Calculated properties

PET-OMat-S (machine-learned potential) run on CdZn₂O₃ [Cm] finished: unit cell volume = 331.1 Å³, number of formula units Z = 4